Simulation summary

ordered MgSe₀.₂S₀.₈ (I4/mmm, #139), ion: Mg, by: vacancy, directions: 1; a learned potential (on structures that it relaxed and DFT didn't); migration barrier for Mg by vacancies along the easiest path, by a learned potential 1.10 eV